Computed values

Crystal	Symmetry	Method	Result
La₂Ni₃Sb₄	#115	r²SCAN	density 7.72 g/cm^3
Cs₆Cu₂Si₂Te₇Se	#8	r²SCAN	clamped-ion permittivity ε_∞ computed with the r2SCAN functional 4.45